AM05 gives CrInCN [P4/mmm] a volume of the unit cell of 44.56 Å³ and a number of atoms in the cell of 4.

HSE06 hybrid DFT predicts that CaB2H8 [I-42d] has a unit cell volume (Z = 4) of 704.4 Å³.

r2SCANh gives Zn2SiO4 [Pbca] a unit cell volume (56 atoms) of 641.2 Å³.

GGA-PBEsol gives vacancy-ordered double perovskite SnRb2Cl6 a unit cell volume of 1020 Å³ and a number of atoms in the cell of 36.

PBE+D3 predicts that rubidium lanthanum oxide (RbLaO2) [R-3m] has a unit cell volume (hexagonal axes, 12 atoms) of 237.1 Å³ and a volume per atom of 19.76 Å³.

PET-OMAD-S (machine-learned potential) gives copper gallium selenide (CuGaSe2) [P4_2/m] a conventional cell volume (8 atoms) of 206.9 Å³.

r2SCAN meta-GGA gives HfTl2Br2I4 [C2/m] a unit cell volume of 693.9 Å³, a number of atoms in the cell of 18 and a volume per atom of 38.55 Å³.

GGA-PBEsol predicts that MgPb3Se2Te2 [R3m] has a unit cell volume (hexagonal axes) of 693.1 Å³ and a number of formula units Z of 3.

GGA-PBE predicts that Zn7HgSeS7 [Pm] has a cell volume V of 342.2 Å³, a number of formula units Z of 1 and a volume per atom of 21.39 Å³.

r2SCAN+rVV10 predicts that Pr2B4O8ICl [P-1] has a unit cell volume of 444.5 Å³ and a number of atoms in the cell of 32.

r2SCAN meta-GGA gives Y2Pd6Ge [P-3m1] a volume of the conventional unit cell of 159.9 Å³ and a number of atoms in the cell of 9.

r2SCAN meta-GGA gives Na2ThTi3O9 [Pnma] a unit cell volume of 680.4 Å³ and a number of atoms in the cell of 60.

BEEF-vdW predicts that Hf3ScC2S2 [P3m1] has a unit cell volume of 120.5 Å³ and a number of atoms in the cell of 8.

vdW-DF3-opt2 predicts that antifluorite Be2B has a unit cell volume of 94.68 Å³ and a number of atoms in the cell of 12.

PET-OMat-S (machine-learned potential) gives the Pt-Cu-Al compound PtCuAl2 [P4/mmm] a volume of the unit cell of 56.34 Å³ and a number of atoms in the cell of 4.

r2SCAN meta-GGA gives yttrium silver telluride (YAgTe2) [P-42_1m] a unit-cell volume of 239.4 Å³ and a number of formula units Z of 2.

TM gives the Ir-Pb compound IrPb [P6_3/mmc] a volume of the unit cell (Z = 2) of 83.07 Å³.

AM05 gives LiIn [Fd-3m] a unit cell volume of 313.3 Å³, a number of atoms in the cell of 16 and a volume per atom of 19.58 Å³.

r2SCAN meta-GGA gives the Re-Co-Pd compound ReCo7Pd24 [Pm-3m] a volume of the unit cell (Z = 1) of 458.6 Å³.

GGA-PBEsol predicts that the La-Ni-Zn-Ga compound La2Ni4ZnGa3 [P-4m2] has a cell volume V (Z = 1) of 168.6 Å³.

PET-OMat-S (machine-learned potential) predicts that zirconium tin selenide (ZrSn3Se8) [R-3m] has a unit-cell volume (hexagonal axes) of 999.6 Å³ and a number of atoms in the cell of 36.

GGA-PBE predicts that BiCrSrBaSe6 [F-43m] has a volume of the conventional unit cell of 1168 Å³, a number of atoms in the cell of 40 and a volume per atom of 29.19 Å³.

r2SCAN meta-GGA predicts that the Ta-Mo compound Ta3Mo5 [Imm2] has a cell volume V (Z = 2) of 262.3 Å³ and a volume per atom of 16.39 Å³.

r2SCAN meta-GGA predicts that strontium titanium gallium nitride (Sr2TiGaN) [P4/mmm] has a cell volume V of 118.3 Å³ and a number of formula units Z of 1.